Simulation summary

According to r2SCAN+rVV10, BaIr₄Bi₁₂ (Im3̄) has a volume of the conventional unit cell of 937.0 Å³ and a number of formula units Z of 2.
According to DFT (PBE), AlCl₃ (R3̄c) has a volume of the conventional unit cell (hexagonal axes) of 508.7 Å³, a number of atoms in the cell of 24 and a volume per atom of 21.20 Å³.